Calculated properties

compound & symmetry & theory & result & measured \\
\hline
BaGd2CuO5 & P4/mbm & PBE & largest atomic moment 6.76 μB; magnetisation 0.00 T & - \\
rhombohedral lutetium(III) oxide & R$\bar{3}$c & r2SCANh & computed least direct gap 5.59 eV; density 9.74 g/cm³ & Lu2O3 (Ia-3): band gap = 5.5 eV, density = 9.41 g/cm³ \\
Ca2BiCl & R-3m & r2SCAN+rVV10 & magnetic moment 0.00 μB per atom & - \\
trigonal CdZn$_{2}$S$_{2}$Te & P3m1 & Stillinger-Weber (force field) & elastic constant C44 31.26 GPa; Poisson's ratio (Hill average) 0.301; longitudinal speed of sound in a polycrystal 5.208 km/s; transverse speed of sound in a polycrystal 2.776 km/s; elastic Debye temperature 318.2 K & - \\